Computed values

## Rb3Mn2Br8 (R-3m)
DFT-HSE06 results
largest sphere-integrated Mn moment magnitude: 4.25 μ_B

## Y6SbTe3Se2 (C2/m)
r2SCAN+rVV10 results
density of states at the Fermi level with spin-orbit coupling: 0.43 per eV per atom

## CdZn2S3 (Cmc21)
DFT-r2SCAN results
mass density: 4.391 g/cm³
mean nearest-neighbour (NN) spacing: 2.364 Å
cell parameter a: 3.899 Å
b-axis lattice constant: 20.54 Å
c lattice constant: 6.409 Å
mean distance between the sulfur site and the 4 closest atoms: 2.407 Å

## Ba3Fe2SnO9 (P-3m1)
DFT-HSE06 results
net spin moment: 0.53 μ_B/atom